Simulation summary

Within PET-OMAD-S (machine-learned potential), tetragonal ScInN₂ (P4̄m2) is found to have a frequency of the lowest Γ-point optical mode (negative values denote imaginary frequencies) of 154.8 1/cm.